compound & space group & system & theory & remark & result \\
\hline
monoclinic Ce5Zr2O12 & #12 & - & r²SCAN+U & - & plasma frequency 0.23 eV; rms Fermi velocity 0.17 ×10⁵ m/s; resistivity times mean free path 176 ×10⁻¹⁶ Ω m²; lowest plasma frequency 0.16 eV; highest plasma frequency 0.30 eV; resistivity times mean free path along best axis 112 ×10⁻¹⁶ Ω m² \\
monoclinic Au7In2Ga2 & #12 & - & PET-OMAD-S (machine-learned potential) & - & volume 19.3 Å³ per atom \\
monoclinic Ti3ICl7 & #8 & - & HSE06 & - & sizes of the largest moments within atomic spheres (Ti) 1.14 μB \\
rhombohedral Cs3Ga3Sb2AsH3 & #146 & - & HSE06 & - & highest zone-centre vibration of the computed cell 1623 cm⁻¹; energy of mixing from CsGaSbH and CsGaAsH in the P3m1 structure 0.784 meV/atom \\
monoclinic CuGa & #12 & - & r²SCAN & - & elastic constant (C46) 0.6 GPa \\
CoZnSn & Cmcm & - & r²SCAN & - & mean spins with what they induce (Co) 0.72 μB \\
Zr4AlGe7 & I-4m2 & - & r²SCAN & - & electrons per atom (filled shells, Zr 4d) 3.3; band centre from the Fermi level (filled shells, Zr 4d) -2.54 eV; electrons per atom (filled shells, Al 3p) 2.0; band centre from the Fermi level (filled shells, Al 3p) -3.87 eV; electrons per atom (filled shells, Ge 4s) 1.3; band centre from the Fermi level (filled shells, Ge 4s) -8.89 eV \\
cubic Rh7Zn & #225 & - & r²SCAN & - & colour CIELAB (L*) 92; colour CIELAB (a*) 1; colour CIELAB (b*) 5; colour CIELAB (C*) 5 \\
monoclinic HgPbSSe & #10 & at p = 4.5 GPa & PBEsol & - & density 9.445 g/cm³; mean distance to the nearest neighbour 2.772 Å; shortest distance from Se to its first shell of neighbours 2.704 Å; longest distance from Se to its first shell of neighbours 2.704 Å \\
orthorhombic Ce3RhPt2InPb2 & #38 & - & r²SCAN & - & field gradient Vzz (Rh) 6.29 ×10²¹ V/m² \\
monoclinic K3BAs2 & #15 & self-trapped electron polaron & r²SCAN+rVV10 & no self-trapped carrier was found & trapping energy 0.00 eV \\
LaMn2AuTe2O12 & P-1 & - & r²SCAN+U & - & largest atomic moment 2.61 μB; magnetisation 0.00 T; lead of parallel spins over the best other order -1 meV per magnetic atom \\
monoclinic Ba2Cd3In & #8 & - & r²SCAN & - & nearest neighbours (Cd–Cd) 3.00 Å; nearest neighbours (Cd–In) 3.00 Å; nearest neighbours (Ba–Cd) 3.54 Å \\
fcc rhodium (110) on cubic MgSe2 (110) & - & - & r²SCAN+rVV10 & - & shortest distance across 2.37 Å; interface dipole -0.321 eV \\
cubic Mg3ZnO4 & #221 & mobile holes (h⁺) & HSE06 + spin-orbit coupling & - & highest power factor over relaxation time (300 K) 37 ×10¹⁰ W/(m K² s); highest power factor over relaxation time (600 K) 68 ×10¹⁰ W/(m K² s); highest power factor over relaxation time (900 K) 93 ×10¹⁰ W/(m K² s) \\
(001)-oriented tetragonal Ba2MnPd3Sb4 surface & #115 & terminated by Ba over Sb & r²SCAN+rVV10 & - & work function 2.07 eV \\
monoclinic K2Sn5Cl12 & #12 & - & r²SCAN+rVV10 & - & band centre from the valence band top (filled shells, Cl 3p) -2.96 eV \\
BeTe1−xSex (x = 0.369) & #216 & disordered solid solution & r²SCAN & - & mixing energy 31.8 meV/atom; interaction parameter 0.273 eV per shared site; density 4.79 g/cm³; volume above Vegard's law 0.1 % \\
(0001)-oriented rhombohedral GeSi5 surface & #155 & H-terminated 12.7 Å slab & r²SCAN & - & surface electron affinity 3.68 eV \\
orthorhombic Hg2STe & #26 & - & SevenNet-l3i5 (machine-learned potential) & - & energy of formation -0.12 eV per atom \\
orthorhombic copper germanide (100) on oP10-CrB4 (001) & - & - & r²SCAN+rVV10 & - & work of separation 3.65 J/m²; shortest distance across 2.15 Å; contact potential 0.03 eV \\
monoclinic CSiO4 & #4 & neutral Vac_O (site 3 of 4), supercell of 24 atoms & r²SCAN & - & mean outward shift of the defect site's first shell of neighbours -0.221 Å; largest shift of a host atom 0.345 Å \\
Mg4TeSe3 & R3m & Te vacancy, in the growth that favours it most & r²SCAN+rVV10 with HSE06 band edges & - & formation energy with Fermi level in mid gap 1.16 eV \\
tetragonal Mn5Pt4Au & #123 & ferromagnetic (110) planes stacked antiferromagnetically & r²SCAN & - & density 13.78 g/cm³; mean distance to the nearest neighbour 2.716 Å \\